Calculated properties

Compound	Symmetry	Case	Functional	Remark	Result	experimental value
davanite (K2TiSi6O15)	-	-	r2SCAN	-	shear modulus 41.8 GPa; Young's modulus 105 GPa; Poisson ratio 0.26; density 2.78 g/cm³; hydrostatic bulk modulus 66.9 GPa; universal anisotropy index 1.0	density = 2.76 g/cm³ (davanite, measured specific gravity)
amorphous WO3	-	Sb on W's site, mean over sites	HSE06	this method missed its lab check; a learned potential made the glass; only 1 of 6 sites gave a value	vertical level above valence band (charge -1 to 0) 0.26 eV; vertical level below conduction band (charge -1 to 0) 3.59 eV	-
film of SrSb2O6(10-12) [P-31m] on SrBi2Ta2O9(100) [Cmc21]	-	-	r2SCAN+rVV10	-	work of separation 1.34 J/m²; shortest distance across 2.01 Å; interface dipole 2.13 eV	-
BaGd2Si3O10	P21/m	-	r2SCAN	without LO-TO splitting	highest zone-center phonon 1052 cm⁻¹	-